When LuO2SSc in P4mm is calculated with r²SCAN, the conventional cell volume is 82.87 Å³ and the number of atoms in the cell is 5.

We ran PBE on Cu5Mo in P6322 and found that its cell volume is 151.9 Å³ and its number of formula units Z is 2.

When NbP in Fm-3m is calculated with LDA, the conventional cell volume (Z = 4) is 125.0 Å³ and the volume per atom is 15.62 Å³.

We ran PBE on C5PbSi4 in I-4m2 and found that its unit cell volume is 238.4 Å³ and its number of formula units Z is 2.

We ran rSCAN on CuF2LiPb2S2 in P-4m2 and found that its unit cell volume is 135.4 Å³ and its number of atoms in the cell is 8.

When ZnCuO2 in P4/mmm is calculated with MACE-MPA-0 (machine-learned potential), the conventional cell volume is 39.48 Å³, the number of formula units Z is 1 and the volume per atom is 9.870 Å³.

We ran OFR2 on Cd2HgMgSe4 in I-42m and found that its unit cell volume is 444.3 Å³ and its number of formula units Z is 2.

When Ga4BAs5 in I-4 is calculated with PET-MAD-S 1.6 (machine-learned potential), the unit cell volume is 411.3 Å³ and the number of formula units Z is 2.

We ran r²SCAN on LiO4PbSc in Imma and found that its volume of the unit cell (28 atoms) is 366.5 Å³.

When HgK2S2SnTe2 in Fmm2 is calculated with PET-MAD-S 1.6 (machine-learned potential), the conventional cell volume is 1199 Å³ and the number of formula units Z is 4.

When AgClLi2 in Cmcm is calculated with LDA, the volume of the conventional unit cell is 261.5 Å³, the number of formula units Z is 4 and the volume per atom is 16.35 Å³.

When Th3ScPb3Bi in R3m is calculated with r²SCAN, the unit-cell volume (hexagonal axes, Z = 3) is 776.9 Å³.

We ran SCAN on KSb in P21/c and found that its unit cell volume (Z = 8) is 609.6 Å³.

We ran CHGNet 0.3.0 (machine-learned potential) on otavite (CCdO3) and found that its unit cell volume (hexagonal axes, 30 atoms) is 362.9 Å³.

When Ge3Mg3O12V2 in I212121 is calculated with r²SCAN+U, the volume of the conventional unit cell is 837.6 Å³ and the number of atoms in the cell is 80.

When CrF3Mn in Pm-3m is calculated with r²SCAN+U, the cell volume V (Z = 1) is 70.70 Å³.